DFT results

Sr₂C₃ (Fdd2, orthorhombic) by r²SCAN => ν of the strongest IR band 1699 cm^-1, integrated molar absorption coefficient of the strongest IR band 2647 km/mol, sum of IR intensities 6364 km/mol, highest polar longitudinal optical phonon frequency 1755 cm^-1